When klockmannite CuSe is calculated with revTPSS, the volume of the conventional unit cell (Z = 6) is 236.4 Å³ and the volume per atom is 19.70 Å³. When Bi$_{3}$La (space group Pm-3m) is calculated with PET-MAD-S 1.6 (machine-learned potential), the unit cell volume is 124.0 Å³ and the number of atoms in the cell is 4. We ran WC on Au$_{3}$Ni (space group P4/mmm) and found that its unit cell volume (4 atoms) is 61.72 Å³. We ran PBE+D3(BJ) on P$_{2}$PbSn (space group R3m) and found that its volume of the unit cell (hexagonal axes) is 366.0 Å³ and its number of atoms in the cell is 12. We ran DFT (r2SCAN) on Zr5Sn3Sb (space group P63/mcm) and found that its cell volume V (Z = 2) is 403.2 Å³. When cubic perovskite CaO$_{3}$Ti is calculated with DFT-PBE, the cell volume (Z = 1) is 58.58 Å³. When α-Sn (space group Fd-3m) is calculated with DFT-PBE, the cell volume V (8 atoms) is 292.2 Å³. We ran DFT (r2SCAN) on MgO$_{12}$S$_{3}$Te (space group R3) and found that its unit-cell volume (hexagonal axes, Z = 3) is 778.8 Å³. We ran DFT-PBEsol on AlC$_{2}$TaTi$_{2}$ (space group P6$_{3}$mc) and found that its volume of the unit cell is 151.1 Å³ and its number of atoms in the cell is 12. We ran WC on SbGa3NAs3 (space group Pm) and found that its volume of the unit cell is 169.7 Å³ and its number of formula units Z is 1. When Ag$_{2}$CoCu$_{5}$ (space group P3m1) is calculated with DFT-PBE, the unit cell volume (8 atoms) is 107.9 Å³. When Ge$_{2}$HfO$_{6}$Ti (space group P4/mmm) is calculated with MACE-MPA-0 (machine-learned potential), the volume of the conventional unit cell is 129.5 Å³, the number of formula units Z is 1 and the volume per atom is 12.95 Å³. We ran DFT-PBE on Be$_{3}$MgO$_{4}$ (space group Cm) and found that its unit-cell volume (Z = 2) is 132.4 Å³. We ran DFT-PBE on CoGaTb (space group Pnma) and found that its unit-cell volume (Z = 4) is 213.4 Å³. We ran r²SCAN+rVV10 on La$_{2}$LiRbSe$_{4}$ (space group Cmcm) and found that its cell volume is 961.0 Å³ and its number of formula units Z is 4. When wurtzite HgTe is calculated with DFT (r2SCAN) (remark: doubtful), the cell volume V (Z = 2) is 142.5 Å³. We ran DFT (r2SCAN) on Au$_{4}$BaRb$_{2}$ (space group I-42d) and found that its cell volume V (28 atoms) is 982.2 Å³. When RuRh (space group P-6m2) is calculated with DFT (LDA), the unit cell volume is 26.33 Å³ and the number of formula units Z is 1. When Ag$_{4}$InMg$_{3}$ (space group P4/mmm) is calculated with DFT (r2SCAN), the unit cell volume (Z = 1) is 146.9 Å³. When AgCNO (space group P2$_{1}$/m) is calculated with r²SCAN+D3(BJ), the unit-cell volume (Z = 2) is 113.5 Å³ and the volume per atom is 14.19 Å³. When InMo$_{4}$O$_{6}$ (space group P4/mbm) is calculated with DFT (r2SCAN), the unit cell volume is 268.6 Å³, the number of formula units Z is 2 and the volume per atom is 12.21 Å³. When Mn4Si5O15 (space group P-1) is calculated with r²SCAN+U, the conventional cell volume is 554.9 Å³ and the number of formula units Z is 2. We ran r²SCANh on Be$_{5}$CN$_{2}$ (space group I-4m2) and found that its conventional cell volume (16 atoms) is 108.5 Å³. We ran PET-OMAD-S (machine-learned potential) on ordered Hg$_{0.2}$Cd$_{0.8}$Se$_{0.8}$Te$_{0.2}$ (space group Imm2) and found that its volume of the unit cell is 588.6 Å³, its number of atoms in the cell is 20 and its volume per atom is 29.43 Å³.